With r2SCAN meta-GGA, we obtain for recoil-free γ-ray resonance absorption by tin-119 in Pb4Sn2Sb2O13 [Imm2] a Sn Mössbauer isomer shift with respect to CaSnO3 or SnO2 of 0.06 mm/s, a Sn quadrupole splitting of 0.53 mm/s, a principal EFG component Vzz at the Sn site of -6.28 ×10²¹ V/m² and a ηQ(Sn) of 0.26.